Computed values

Crystal & Space group & Functional & Result \\
\hline
AlB3N4 & P-43m & SCAN & volume of the unit cell (Z = 1) 55.62 Å³ \\
Al$_{2}$Si$_{2}$O$_{7}$ & P2$_{1}$/c, no. 14 & DFT-PBEsol & volume of the unit cell 230.4 Å³; number of atoms in the cell 22 \\
Ba$_{2}$Pb$_{4}$HfO$_{8}$ & I4/mmm, no. 139 & DFT-PBEsol & volume of the unit cell (Z = 2) 559.0 Å³ \\
AgAlSnSe$_{4}$ & I-4, no. 82 & r²SCAN+rVV10 & volume of the unit cell (Z = 2) 373.8 Å³; volume per atom 26.70 Å³ \\
Ba2LaPuO6 & P21/c & DFT-r2SCAN & volume of the unit cell 348.0 Å³; number of formula units Z 2; volume per atom 17.40 Å³ \\
Hf$_{2}$GeO$_{6}$ & P-3m1, no. 164 & DFT-PBEsol & volume of the unit cell 91.71 Å³; number of atoms in the cell 9 \\
Fe20Ge3B6 & Fm-3m & DFT-r2SCAN & volume of the unit cell 1235 Å³; number of formula units Z 4; volume per atom 10.65 Å³ \\
Sc6PdP2S3 & C2/m & DFT-r2SCAN & volume of the unit cell 443.0 Å³; number of formula units Z 2 \\
Li$_{2}$GeS$_{3}$ & Imm2, no. 44 & r²SCAN+rVV10 & volume of the unit cell 238.1 Å³; number of formula units Z 2 \\
CaB$_{2}$O$_{4}$ & P6$_{3}$, no. 173 & DFT-r2SCAN & volume of the unit cell (Z = 8) 500.1 Å³ \\
NaTaO3 & Amm2 & DFT-PBEsol & volume of the unit cell 123.5 Å³; number of formula units Z 2 \\
Sc$_{3}$Nb$_{2}$N$_{4}$S$_{2}$ & R-3m, no. 166 & DFT-r2SCAN & volume of the unit cell (hexagonal axes) 443.2 Å³; number of atoms in the cell 33 \\